DFT (r2SCAN) gives InAl5AsSb5 (P3m1) an average electron effective mass of 0.11 m_0.
DFT (r2SCAN) gives Tb(HCO<sub>2</sub>)<sub>3</sub> (terbium formate) (#160) an average electron effective mass of 1.30 m_0.
DFT (r2SCAN) predicts that TiSnGeO6 (P-31c) has an average electron effective mass of 1.10 m_0.
SCAN+rVV10 gives alpha-tellurium dioxide (+3% biaxial strain in the (001) plane, other dimensions held) an average electron effective mass of 0.90 m_0.
rVV10 predicts that C<sub>14</sub>H<sub>8</sub>Fe<sub>2</sub>N<sub>6</sub>O<sub>4</sub>S<sub>4</sub> (#2) (at 4 GPa) has an average electron effective mass of 5.15 m_0.
AM05 predicts that Ag<sub>4</sub>Ge<sub>2</sub>S<sub>4</sub>TeSe (#8) (+1% biaxial strain in the (001) plane) has an average electron effective mass of 0.10 m_0.
r2SCAN+rVV10 predicts that K2HgSnSe4 (I-42m) has an average electron effective mass of 0.40 m_0.
r2SCAN+rVV10 predicts that AsSe (arsenic monoselenide) (#19) has an average electron effective mass of 0.54 m_0.
r2SCAN+rVV10 gives C<sub>3</sub>H<sub>6</sub>Cl<sub>4</sub>N<sub>3</sub>O<sub>2</sub>P<sub>3</sub> (#36) an average electron effective mass of 2.10 m_0.
TASK predicts that K<sub>5</sub>AuAs<sub>2</sub> (#166) (remark: doubtful) has an average electron effective mass of 0.33 m_0.
DFT (r2SCAN) predicts that MgHg<sub>5</sub>S<sub>6</sub> (#21) has an average electron effective mass of 0.06 m_0.
SOGGA11 gives As<sub>2</sub>S<sub>3</sub> (arsenic(III) sulfide) (#11) (on the lattice of Sb2S3) (remark: doubtful) an average electron effective mass of 0.15 m_0.
DFT (PBEsol) predicts that AuInTeSe (#1) has an average electron effective mass of 0.49 m_0.
AM05 gives Hf<sub>3</sub>TiRh<sub>4</sub>Bi<sub>4</sub> (#215) an average electron effective mass of 0.33 m_0.
DFT (r2SCAN) predicts that M'-lutetium tantalate (-1% biaxial strain in the (100) plane) has an average electron effective mass of 1.94 m_0.
HISS+SOC predicts that ZrOTe (#129) has an average electron effective mass of 1.02 m_0.
DFT (r2SCAN) predicts that Pb<sub>3</sub>Zn<sub>2</sub>S<sub>5</sub> (#12) has an average electron effective mass of 0.23 m_0.
DFT (PBEsol) predicts that GaAl<sub>2</sub>P<sub>3</sub> (#9) (+2% uniaxial strain along [100], other dimensions held) has an average electron effective mass of 0.34 m_0.
DFT (PBEsol) predicts that RbAlSbH (#160) (remark: doubtful) has an average electron effective mass of 0.38 m_0.
AM05 gives Pb3S2BrCl (Cm) an average electron effective mass of 0.31 m_0.
DFT (r2SCAN) gives Ga<sub>2</sub>AlPSb<sub>2</sub> (#156) an average electron effective mass of 0.17 m_0.
DFT (r2SCAN) gives Dy<sub>2</sub>ZrS<sub>5</sub> (#62) an average electron effective mass of 0.81 m_0.
r2SCAN+rVV10 predicts that C<sub>15</sub>H<sub>18</sub>BrNO<sub>4</sub>S (#4) has an average electron effective mass of 4.70 m_0.
DFT (PBEsol) gives W3MoO12 (Pmmm) (-0.8% biaxial strain in the (010) plane) (remark: doubtful) an average electron effective mass of 0.22 m_0.